GaBr3 (gallium bromide) (space group No. 14)
functional: revPBE+D3
unit cell volume: 508.5 Å³
number of atoms in the cell: 16

InSc2N3 (indium scandium nitride) (space group No. 71)
functional: PET-MAD-S 1.6 (machine-learned potential)
unit cell volume: 141.2 Å³
number of atoms in the cell: 12

hcp Cd
functional: DFT (LDA)
unit cell volume: 39.00 Å³
number of atoms in the cell: 2

chalcopyrite CdGeP2 (space group No. 122)
functional: HSE06+D3
unit cell volume (16 atoms): 346.1 Å³
volume per atom: 21.63 Å³

TaN (space group Cmcm)
functional: r²SCAN+SOC
unit cell volume (Z = 4): 85.85 Å³
volume per atom: 10.73 Å³

Al12Si (aluminum silicide) (space group No. 204)
functional: PET-OMat-S (machine-learned potential)
unit cell volume (Z = 2): 438.3 Å³

orthorhombic NiSi (space group No. 62)
functional: SevenNet-0 (machine-learned potential)
unit cell volume (Z = 4): 97.48 Å³

Sc4InN5 (space group Immm)
functional: DFT-PBEsol
unit cell volume: 228.7 Å³
number of atoms in the cell: 20

rutile TiO2 (space group P42/mnm)
functional: PET-OMAD-S (machine-learned potential)
unit cell volume: 61.90 Å³
number of atoms in the cell: 6
volume per atom: 10.32 Å³

TaVSe5 (space group I4mm)
functional: PET-OMAD-S (machine-learned potential)
unit cell volume: 502.3 Å³
number of atoms in the cell: 14
volume per atom: 35.88 Å³

La8W2Te4SeS (space group No. 12)
functional: DFT-r2SCAN
unit cell volume (32 atoms): 1020 Å³

Ca4Ni4Al (space group C2/m)
functional: DFT-r2SCAN
unit cell volume (Z = 2): 367.3 Å³